r²SCAN predicts that TiTa2Al2C4 (R-3m) has a volume of the conventional unit cell (hexagonal axes, Z = 3) of 314.0 Å³ and a volume per atom of 11.63 Å³. DFT-LDA gives LiYS2 (P-3m1) a volume of the conventional unit cell (Z = 1) of 77.29 Å³. PW91 gives rock-salt ScAs (Fm-3m) a volume of the conventional unit cell (8 atoms) of 164.8 Å³ and a volume per atom of 20.59 Å³. r²SCAN gives Ba2ScPaO6 (Fm-3m) a volume of the conventional unit cell (40 atoms) of 627.2 Å³. r²SCAN predicts that KV4O10 (Cmcm) has a volume of the conventional unit cell of 795.0 Å³ and a number of atoms in the cell of 60. r²SCAN predicts that In3P2As (C222) has a volume of the conventional unit cell (Z = 4) of 639.3 Å³. r²SCAN gives GdGaGe2O7 (P2_1/c) a volume of the conventional unit cell (Z = 4) of 534.2 Å³. PET-OMat-S (machine-learned potential) predicts that Nb2FeNiS2 (Pm) (remark: doubtful: it relaxed to a cell whose proportions differ from the given one's by over 8%) has a volume of the conventional unit cell (6 atoms) of 87.13 Å³. SG4 gives HfScTa2Ga2 (Imma) a volume of the conventional unit cell of 446.1 Å³ and a number of formula units Z of 4. r²SCAN predicts that Ca3MgO (Pm-3m) has a volume of the conventional unit cell (5 atoms) of 122.0 Å³. r²SCAN+rVV10 gives Ca6N2Te3 (R-3c) a volume of the conventional unit cell (hexagonal axes, 66 atoms) of 1621 Å³. r²SCAN gives Cs2Au3 (Immm) a volume of the conventional unit cell (Z = 2) of 317.4 Å³.